Computed values

r²SCAN+rVV10 gives orthorhombic potassium sodium manganese sulfide (KNaMnS3) in Cmcm an E above hull of 112 meV atom⁻¹, a cohesive energy per atom of 3.49 eV per atom, a density of states at the Fermi energy of 0.16 per eV per atom, a bare Sommerfeld coefficient of 2.34 mJ/(mol K²) and a density of 2.45 g/cc.
PBEsol+DMFT gives Ta4VCN4 in P3m1 a Sommerfeld coefficient of 8.37 mJ/(mol K²).
r²SCAN+rVV10 predicts that Y6AlSb2 in P-62m has an E above hull of 0.0 meV atom⁻¹, a cohesive energy per atom of 4.72 eV per atom, a density of states at the Fermi energy of 0.69 per eV per atom, a bare Sommerfeld coefficient of 14.67 mJ/(mol K²), a density of 5.27 g/cc and an E_form (SOC) of -0.789 eV per atom.
r2SCAN meta-GGA predicts that Ba3In2O5Se in P4/mmm has a phonon contribution to the entropy (T = 50 K) of 50 J/(mol K), a phonon contribution to the entropy (T = 100 K) of 133 J/(mol K), a phonon contribution to the entropy (T = 200 K) of 264 J/(mol K), a phonon contribution to the entropy (T = 298 K) of 355 J/(mol K), a phonon contribution to the entropy (T = 600 K) of 535 J/(mol K) and a phonon contribution to the entropy (T = 1000 K) of 671 J/(mol K).
r2SCAN meta-GGA gives tetragonal intermetallic Pd5AlSn in P4/mmm an E above hull of 85 meV atom⁻¹, a cohesive energy per atom of 4.46 eV per atom, a density of states at the Fermi energy of 0.28 per eV per atom, a bare Sommerfeld coefficient of 4.62 mJ/(mol K²), a density of 9.77 g/cc and an E_form (SOC) of -0.551 eV per atom.
PBEsol+DMFT gives tetragonal intermetallic Ru4CoAu4 in I4/mmm a Sommerfeld coefficient of 86.328 mJ/(mol K²).
r2SCAN meta-GGA gives hexagonal intermetallic ScHf5 in P-62m an E above hull of 0.0 meV atom⁻¹, a cohesive energy per atom of 5.98 eV per atom, a density of states at the Fermi energy of 0.60 per eV per atom, a bare Sommerfeld coefficient of 8.46 mJ/(mol K²), a density of 11.51 g/cc and an E_form (SOC) of -0.008 eV per atom.
r2SCAN meta-GGA predicts that trigonal intermetallic Sc3HfZn8 in P3m1 has an E above hull of 29 meV atom⁻¹, a cohesive energy per atom of 2.87 eV per atom, a density of states at the Fermi energy of 0.59 per eV per atom, a bare Sommerfeld coefficient of 16.8 mJ/(mol K²), a density of 7.05 g/cc and an E_form (SOC) of -0.348 eV per atom.
PBEsol+DMFT predicts that rhombohedral palladium monogermanide (PdGe) in R-3m has a Sommerfeld coefficient of 1.884 mJ/(mol K²).
PBEsol+DMFT gives Ta2Co in I4/mcm (-3% uniaxial strain along [110]) a Sommerfeld coefficient of 6.144 mJ/(mol K²).
PBEsol+DMFT predicts that tetragonal molybdenum aluminum antimonide (MoAlSb) in I4mm has a Sommerfeld coefficient of 0.966 mJ/(mol K²).
r2SCAN meta-GGA gives Zr2MnSi2 in P4/mbm an E above hull of 70 meV atom⁻¹, a cohesive energy per atom of 5.57 eV per atom, a density of states at the Fermi energy of 0.55 per eV per atom, a bare Sommerfeld coefficient of 6.45 mJ/(mol K²) and a density of 5.71 g/cc.
r2SCAN meta-GGA gives monoclinic intermetallic Ba2Ir2InSn3 in Cm an E above hull of 4 meV atom⁻¹, a cohesive energy per atom of 4.39 eV per atom, a density of states at the Fermi energy of 0.51 per eV per atom, a bare Sommerfeld coefficient of 9.68 mJ/(mol K²), a density of 8.77 g/cc and an E_form (SOC) of -0.574 eV per atom.
r2SCAN meta-GGA gives PtAl2 alloyed with Ga at 3 of 14 Al positions a relative volume change upon formation from the pure elements of 6.27 %, a heat of formation (ΔH_form) of -0.899 eV/atom and a formation energy relative to competing phases of 0.013 eV/atom.
r²SCAN+rVV10 predicts that rhombohedral Ge2Se3 in R-3m has an isochoric heat capacity CV at T = 50 K of 48.0 J/(mol K), an isochoric heat capacity CV at T = 100 K of 91.5 J/(mol K), an isochoric heat capacity CV at T = 200 K of 114.5 J/(mol K), an isochoric heat capacity CV at T = 298 K of 120.0 J/(mol K), an isochoric heat capacity CV at T = 600 K of 123.5 J/(mol K) and an isochoric heat capacity CV at T = 1000 K of 124.5 J/(mol K).
r2SCAN meta-GGA gives monoclinic intermetallic Pr4Pd10In21 in C2/m an E above hull of 0.0 meV atom⁻¹, a density of states at the Fermi energy of 0.31 per eV per atom, a bare Sommerfeld coefficient of 25.9 mJ/(mol K²) and a density of 8.91 g/cc.